DFT results

formula  space group  theory  result
CoPO₄  Pnma  r2SCAN+U  Co a-axis RMS displacement at 298 K 0.072 Å; rms vibrational amplitude of Co in the b direction at 298 K 0.077 Å; u_rms,∥c(Co, 298 K) 0.070 Å; P a-axis RMS displacement at 298 K 0.064 Å; rms vibrational amplitude of P in the b direction at 298 K 0.067 Å; u_rms,∥c(P, 298 K) 0.069 Å
RbEuSiS₄  P2₁2₁2₁  r2SCAN+rVV10  Si a-axis RMS displacement at 298 K 0.103 Å; rms vibrational amplitude of Si in the b direction at 298 K 0.104 Å; u_rms,∥c(Si, 298 K) 0.110 Å; S a-axis RMS displacement at 298 K 0.119 Å; rms vibrational amplitude of S in the b direction at 298 K 0.121 Å; u_rms,∥c(S, 298 K) 0.121 Å
SrCrO4  I41/a  DFT (r2SCAN)  u_rms,∥c(Sr, 298 K) 0.088 Å; root mean square atomic displacement (Sr, ⊥ c, 298 K) 0.103 Å; u_rms,∥c(Cr, 298 K) 0.087 Å; root mean square atomic displacement (Cr, ⊥ c, 298 K) 0.085 Å; u_rms,∥c(O, 298 K) 0.114 Å; root mean square atomic displacement (O, ⊥ c, 298 K) 0.116 Å
MnBO3  C2/c  r2SCAN+U  O a-axis RMS displacement at 298 K 0.072 Å; rms vibrational amplitude of O in the b direction at 298 K 0.065 Å; u_rms,∥c(O, 298 K) 0.085 Å
ordered Sn₀.₂₅Ge₀.₅Si₀.₂₅  I-42d  DFT (r2SCAN)  u_rms,∥c(Sn, 298 K) 0.093 Å; root mean square atomic displacement (Sn, ⊥ c, 298 K) 0.091 Å; u_rms,∥c(Ge, 298 K) 0.088 Å; root mean square atomic displacement (Ge, ⊥ c, 298 K) 0.089 Å; u_rms,∥c(Si, 298 K) 0.085 Å; root mean square atomic displacement (Si, ⊥ c, 298 K) 0.088 Å
olivine-type LiCoAsO₄  -  r2SCAN+U  Li a-axis RMS displacement at 298 K 0.177 Å; rms vibrational amplitude of Li in the b direction at 298 K 0.130 Å; u_rms,∥c(Li, 298 K) 0.116 Å; Co a-axis RMS displacement at 298 K 0.076 Å; rms vibrational amplitude of Co in the b direction at 298 K 0.076 Å; u_rms,∥c(Co, 298 K) 0.078 Å
V₅S₈ (vanadium sulfide)  C2/m  DFT (r2SCAN)  V a-axis RMS displacement at 298 K 0.079 Å; rms vibrational amplitude of V in the b direction at 298 K 0.076 Å; u_rms,∥c(V, 298 K) 0.076 Å; S a-axis RMS displacement at 298 K 0.079 Å; rms vibrational amplitude of S in the b direction at 298 K 0.076 Å; u_rms,∥c(S, 298 K) 0.078 Å
Sc₃Te₂S₂  C2/m  DFT (r2SCAN)  Sc a-axis RMS displacement at 298 K 0.094 Å; rms vibrational amplitude of Sc in the b direction at 298 K 0.094 Å; u_rms,∥c(Sc, 298 K) 0.093 Å; Te a-axis RMS displacement at 298 K 0.090 Å; rms vibrational amplitude of Te in the b direction at 298 K 0.096 Å; u_rms,∥c(Te, 298 K) 0.082 Å
Sc₂Se₃ (scandium selenide)  P2₁/m  r2SCAN+rVV10  Sc a-axis RMS displacement at 298 K 0.103 Å; rms vibrational amplitude of Sc in the b direction at 298 K 0.091 Å; u_rms,∥c(Sc, 298 K) 0.096 Å; Se a-axis RMS displacement at 298 K 0.091 Å; rms vibrational amplitude of Se in the b direction at 298 K 0.090 Å; u_rms,∥c(Se, 298 K) 0.097 Å
Gd₂NBr₃  P-1  r2SCAN+rVV10  Br a-axis RMS displacement at 298 K 0.143 Å; rms vibrational amplitude of Br in the b direction at 298 K 0.121 Å; u_rms,∥c(Br, 298 K) 0.129 Å
La₂ZrSe₅ (lanthanum zirconium selenide)  Pnma  r2SCAN+rVV10  La a-axis RMS displacement at 298 K 0.097 Å; rms vibrational amplitude of La in the b direction at 298 K 0.078 Å; u_rms,∥c(La, 298 K) 0.091 Å; Zr a-axis RMS displacement at 298 K 0.085 Å; rms vibrational amplitude of Zr in the b direction at 298 K 0.085 Å; u_rms,∥c(Zr, 298 K) 0.079 Å
La₅Ta₂O₁₂ (lanthanum tantalum oxide)  C2/m  DFT (r2SCAN)  O a-axis RMS displacement at 298 K 0.084 Å; rms vibrational amplitude of O in the b direction at 298 K 0.082 Å; u_rms,∥c(O, 298 K) 0.086 Å
Li₆Sr₃Ta₂O₁₁ (lithium strontium tantalum oxide)  Pmma  DFT (r2SCAN)  Li a-axis RMS displacement at 298 K 0.129 Å; rms vibrational amplitude of Li in the b direction at 298 K 0.098 Å; u_rms,∥c(Li, 298 K) 0.108 Å; Sr a-axis RMS displacement at 298 K 0.075 Å; rms vibrational amplitude of Sr in the b direction at 298 K 0.079 Å; u_rms,∥c(Sr, 298 K) 0.074 Å
LaSiP₃  P2₁/c  DFT (r2SCAN)  La a-axis RMS displacement at 298 K 0.083 Å; rms vibrational amplitude of La in the b direction at 298 K 0.090 Å; u_rms,∥c(La, 298 K) 0.092 Å; Si a-axis RMS displacement at 298 K 0.086 Å; rms vibrational amplitude of Si in the b direction at 298 K 0.089 Å; u_rms,∥c(Si, 298 K) 0.081 Å
pekovite (SrSi₂B₂O₈)  -  DFT (r2SCAN)  Sr a-axis RMS displacement at 298 K 0.086 Å; rms vibrational amplitude of Sr in the b direction at 298 K 0.076 Å; u_rms,∥c(Sr, 298 K) 0.078 Å; Si a-axis RMS displacement at 298 K 0.063 Å; rms vibrational amplitude of Si in the b direction at 298 K 0.059 Å; u_rms,∥c(Si, 298 K) 0.056 Å
Ba₂ZnS₂F₂  P-4m2  DFT (r2SCAN)  u_rms,∥c(F, 298 K) 0.115 Å; root mean square atomic displacement (F, ⊥ c, 298 K) 0.104 Å